[HSE06] Ag3PS4 in P-43m: lowest optical phonon frequency at Γ (imaginary shown as negative) = 18.65 cm⁻¹
[HSE06] SrMgZn2 in Amm2: lowest optical phonon frequency at Γ (imaginary shown as negative) = 71.30 cm⁻¹
[MACE-MPA-0 (machine-learned potential)] CrTa2NbN4 in R3m: lowest optical phonon frequency at Γ (imaginary shown as negative) = -47.42 cm⁻¹
[LDA] LiYPdSi in F-43m: lowest optical phonon frequency at Γ (imaginary shown as negative) = 165.4 cm⁻¹
[PBEsol] NbVPt14 in P-1: lowest optical phonon frequency at Γ (imaginary shown as negative) = 77.68 cm⁻¹
[SevenNet-l3i5 (machine-learned potential)] LaMn2 in Fd-3m (remark: not the ground state): lowest optical phonon frequency at Γ (imaginary shown as negative) = -117.5 cm⁻¹
[HSE06] MgPt2Al in P4/mmm: lowest optical phonon frequency at Γ (imaginary shown as negative) = 75.54 cm⁻¹
[r2SCAN] ordered In0.25Al0.75P0.75As0.25 in Pm, same cell size and shape as GaAl3P3As: lowest optical phonon frequency at Γ (imaginary shown as negative) = 57.88 cm⁻¹